When MnFe2Ga (space group Fm-3m) is calculated with r2SCAN (remark: not the ground state; doubtful), the lowest optical phonon at the zone centre (negative if imaginary) is 169.5 cm⁻¹.

When BaAs2Te4 (space group R-3m) is calculated with r2SCAN+rVV10, the lowest optical phonon at the zone centre (negative if imaginary) is 27.52 cm⁻¹.

When AgGaClBr3 (space group P1) is calculated with PBEsol, the lowest optical phonon at the zone centre (negative if imaginary) is 25.76 cm⁻¹, the mean electronic relative permittivity is 3.451 and the long-wavelength refractive index (mean over directions) is 1.858.

We ran PBEsol on LaFeIrSi2 (space group I-4m2) and found that its lowest optical phonon at the zone centre (negative if imaginary) is 128.8 cm⁻¹.

When RbIO3 (space group Pmn21) (on the lattice of CsIO3) is calculated with HSE06, the lowest optical phonon at the zone centre (negative if imaginary) is -40.64 cm⁻¹.

When CaTi2Ir3 (space group P4/mmm) is calculated with PBEsol, the lowest optical phonon at the zone centre (negative if imaginary) is 64.85 cm⁻¹.

We ran r2SCAN on RbK5P2 (space group P3m1) (+1.5% (0001) biaxial strain, out-of-plane dimension fixed) and found that its lowest optical phonon at the zone centre (negative if imaginary) is 48.65 cm⁻¹.

We ran MACE-MPA-0 (machine-learned potential) on Ga7P3As3Sb (space group R3m) (+1.2% uniaxial strain along [0001]) and found that its lowest optical phonon at the zone centre (negative if imaginary) is 32.64 cm⁻¹.

When cubic ZrN (+6.75% [001]/[110] shear strain) is calculated with HSE06, the lowest optical phonon at the zone centre (negative if imaginary) is 500.6 cm⁻¹.

When Ba2CaH6 (space group Fm-3m) is calculated with r2SCAN+D3(BJ), the lowest optical phonon at the zone centre (negative if imaginary) is -281.0 cm⁻¹, the mean electronic relative permittivity is 4.214, the long-wavelength refractive index (mean over directions) is 2.053 and the birefringence (extraordinary less ordinary index) is 0.000.

When FeGa2Si (space group P63/mmc) (-2.4% biaxial strain in the (0001) plane) is calculated with HSE06, the lowest optical phonon at the zone centre (negative if imaginary) is 111.3 cm⁻¹.

We ran PET-OMAD-S (machine-learned potential) on CaRuZn (space group Imma) and found that its lowest optical phonon at the zone centre (negative if imaginary) is 132.1 cm⁻¹.